## TlNO2 (P3121), -1.2% biaxial strain in the (0001) plane
r²SCAN results
remark: doubtful
directionally averaged hole effective mass (harmonic mean): 1.498 m_0

## Sc6Ag5Al (Cmmm)
r²SCAN results
scandium 3d density of states at the Fermi energy per eV per scandium atom: 0.93
silver 4d density of states at the Fermi energy per eV per silver atom: 0.070
aluminum 3p density of states at the Fermi energy per eV per aluminum atom: 0.43